Computed values

When Ti$_{3}$S (Cmcm, #63) is calculated with DFT (r2SCAN), the elastic constant (C11) is 257 GPa, the elastic constant (C12) is 69.9 GPa, the elastic constant (C13) is 119 GPa, the elastic constant (C22) is 258 GPa, the elastic constant (C23) is 102 GPa and the elastic constant (C33) is 242 GPa.